1. TlUBr6 [Cc]: r²SCAN+rVV10 largest spin moment within a sphere 1.20 μB, mean spin splitting in the top 1 eV of filled states 0.006 eV, mean spin splitting in the bottom 1 eV of empty states 0.004 eV, best other order less best altermagnet -0.1 meV per magnetic atom